Simulation summary

At the r2SCAN+rVV10 level, ErZrSbO5 [Pbcn] shows a volume of the conventional unit cell (Z = 8) of 865.9 Å³.
According to r2SCAN+SOC, CdKSnTe$_4$Tl [I222, No. 23] has a unit-cell volume of 549.1 Å³ and a number of formula units Z of 2.
At the MACE-MPA-0 (machine-learned potential) level, AgAlSeTe [Cc, No. 9] shows a volume of the conventional unit cell of 454.4 Å³, a number of formula units Z of 4 and a volume per atom of 28.40 Å³.
According to r²SCAN, the Li-Al compound Li$_2$Al [Cmcm, No. 63] has a unit cell volume (12 atoms) of 200.6 Å³ and a volume per atom of 16.72 Å³.
According to GGA-PBE, CaCu$_2$O$_2$ (calcium copper oxide) [I4$_1$/amd, No. 141] has a volume of the conventional unit cell (Z = 4) of 272.9 Å³ and a volume per atom of 13.64 Å³.
At the r2SCAN+U+rVV10 level, Br$_2$ClInMn [P2$_1$/m, No. 11] shows a unit cell volume (10 atoms) of 292.8 Å³ and a volume per atom of 29.28 Å³.
At the r²SCAN level, the La-Rh compound La$_7$Rh$_5$ [C2/m, No. 12] shows a unit cell volume of 1319 Å³ and a number of formula units Z of 4.
According to r²SCAN, CdGa4As4S [R3m] has a unit-cell volume (hexagonal axes) of 696.3 Å³ and a number of atoms in the cell of 30.
According to MACE-MPA-0 (machine-learned potential), Mg2Cd2Hg2TeS5 [C2] has a cell volume V of 654.7 Å³ and a number of atoms in the cell of 24.
At the r²SCAN level, CaEuHN [R3m, No. 160] shows a cell volume (hexagonal axes, Z = 3) of 200.8 Å³.
At the GGA-PBE level, CoFe [Pm-3m] shows a unit-cell volume (2 atoms) of 23.03 Å³.
According to r2SCAN+SOC, Bi$_3$CN$_2$Sc$_9$ [P$\bar{3}$m1, No. 164] has a unit-cell volume (Z = 1) of 274.9 Å³.